Within PBEsol, NbAl7 (#225) is found to have a lowest optical phonon at the zone centre (negative if imaginary) of 107.5 cm⁻¹ and an electrons' mean free path at 300 K of 3.889 nm.

Cu4Zn2Sn2Se7S (#1) (at 3 GPa) was studied in PET-MAD-S 1.6 (machine-learned potential), where its lowest optical phonon at the zone centre (negative if imaginary) equals 38.99 cm⁻¹.

Within PET-OMAD-S (machine-learned potential), In2B3P5 (#44) is found to have a lowest optical phonon at the zone centre (negative if imaginary) of 49.85 cm⁻¹.

CdHgZn2Te4 (#8) was studied in PET-OMat-S (machine-learned potential), where its lowest optical phonon at the zone centre (negative if imaginary) equals 25.01 cm⁻¹.

Lu2ZrO5 (#15) was studied in HSE06, where its lowest optical phonon at the zone centre (negative if imaginary) equals 86.13 cm⁻¹.

Within MACE-MPA-0+D3(BJ) (machine-learned potential), Cs2AcLaS3O (#6) is found to have a lowest optical phonon at the zone centre (negative if imaginary) of 34.22 cm⁻¹.

ScZrAl (#107) was studied in PBEsol, where its lowest optical phonon at the zone centre (negative if imaginary) equals 175.4 cm⁻¹.

Within SevenNet-0 (machine-learned potential), ZrMnCoGe (#216) is found to have a lowest optical phonon at the zone centre (negative if imaginary) of 84.61 cm⁻¹.